LiPF6 [P42/mcm] by DFT-r2SCAN → density ρ 3.04 g/cm3, formation energy ΔE$_{cp}$ relative to the most competing phases 82 meV atom⁻¹, cohesive energy per atom 4.16 eV atom⁻¹; vs observed: LiPF6 (R-3): density = 2.84 g/cm³